Simulation summary

Task: estimate the DFT-HSE06 result for BiMg2VO6 in Pnma, no. 62.
Answer: net magnetic moment 0.00 μB/atom

Task: estimate the DFT-r2SCAN result for MnCrN2 in I-42d, no. 122.
Answer: net magnetic moment 0.50 μB/atom

Q: What does DFT-r2SCAN give for Ti3Cu2Al in P4/mmm?
A: The net magnetic moment is 0.14 μB/atom.

Q: What does DFT-r2SCAN give for Ni3PtZn4 in Pmmm, no. 47?
A: The net magnetic moment is 0.00 μB/atom.

Q: What does r²SCAN+rVV10 give for SrCaCuAl in R3m, no. 160?
A: The net magnetic moment is 0.07 μB/atom.

Task: estimate the DFT-r2SCAN result for LiYbS2 in R-3m.
Answer: net magnetic moment 0.00 μB/atom

Q: What does r²SCAN+U give for FrCuVF6 in Imma, no. 74?
A: The net magnetic moment is 0.22 μB/atom.

Q: What does DFT-r2SCAN give for UAgSb2 in P4/nmm, no. 129?
A: The net magnetic moment is 0.69 μB/atom.

Task: estimate the DFT-r2SCAN result for Sc6Ga2Sn in Immm, no. 71.
Answer: net magnetic moment 0.19 μB/atom

Task: estimate the DFT-r2SCAN result for TiVZn6 in P-6m2, no. 187.
Answer: net magnetic moment 0.00 μB/atom

Q: What does r²SCAN+rVV10 give for Ba2MnInSe5 in Cmc21?
A: The net magnetic moment is 0.44 μB/atom.

Task: estimate the r²SCAN+D4 result for La3S4 in I-43d.
Answer: net magnetic moment 0.00 μB/atom

Q: What does r²SCAN+rVV10 give for Rb3U3TiS8 in R-3m?
A: The net magnetic moment is 0.60 μB/atom.

Q: What does r²SCAN+D3 give for monoclinic Fe4Al13 (remark: in its own antiferromagnetic order)?
A: The net magnetic moment is 0.00 μB/atom.

Task: estimate the r²SCAN+rVV10 result for C20H18Fe3N4O18 in P-1, no. 2.
Answer: net magnetic moment 0.00 μB/atom

Task: estimate the DFT-r2SCAN result for LiLaO2 in P21/c.
Answer: net magnetic moment 0.00 μB/atom

Task: estimate the DFT-r2SCAN result for FeCo4Ir in P4/mmm, no. 123.
Answer: net magnetic moment 1.95 μB/atom

Task: estimate the DFT-r2SCAN result for CrIr3 in P2/m, no. 10 (remark: not the ground state).
Answer: net magnetic moment 0.00 μB/atom

Task: estimate the r²SCAN+rVV10 result for PtHfTeSe6 in P3m1, no. 156.
Answer: net magnetic moment 0.00 μB/atom

Q: What does r²SCAN+rVV10 give for As2TeS2 in P-1, no. 2?
A: The net magnetic moment is 0.00 μB/atom.

Task: estimate the DFT-r2SCAN result for CaAlRhO4 in Pnma, no. 62.
Answer: net magnetic moment 0.00 μB/atom

Task: estimate the r²SCAN+rVV10 result for Zn3HfPN5 in Cc, no. 9.
Answer: net magnetic moment 0.00 μB/atom

Q: What does r²SCAN+rVV10 give for CdInAlTe4 in I-4, no. 82?
A: The net magnetic moment is 0.00 μB/atom.

Q: What does r²SCAN+rVV10 give for Pt2InBi in P-6m2?
A: The net magnetic moment is 0.00 μB/atom.

Q: What does DFT-r2SCAN give for Ni9Cu2Zn in P4/mmm, no. 123?
A: The net magnetic moment is 0.40 μB/atom.

Task: estimate the r²SCANh result for inverse spinel zinc orthostannate in Imma, no. 74.
Answer: net magnetic moment 0.00 μB/atom

Q: What does r²SCAN+rVV10 give for Na3AgPu2Se6 in C2/m, no. 12?
A: The net magnetic moment is 0.00 μB/atom.

Task: estimate the r²SCAN+rVV10 result for C8H12Cl2CuN6 in P2_1/c, no. 14.
Answer: net magnetic moment 0.03 μB/atom

Task: estimate the DFT-PBEsol result for TiIrCo4 in F-43m (+1.2% uniaxial strain along [001]).
Answer: net magnetic moment 0.99 μB/atom

Q: What does r²SCAN+rVV10 give for beta-triuranium octoxide?
A: The net magnetic moment is 0.00 μB/atom.

Q: What does r²SCAN+U give for Ba4Mn2O7 in Cmce, no. 64?
A: The net magnetic moment is 0.00 μB/atom.

Task: estimate the DFT-r2SCAN result for La5Si3 in P6_3/mcm, no. 193.
Answer: net magnetic moment 0.30 μB/atom